lithium aluminum molybdate (P-1, No. 2) / r2SCAN+rVV10 / calculated band-gap energy: 3.93 eV
orthorhombic SiSe2(010)/cubic GaAs(110) / r2SCAN+rVV10 / interface separation energy: 0.16 J/m2 / shortest film–substrate distance: 3.54 angstrom / interface dipole barrier: -0.08 eV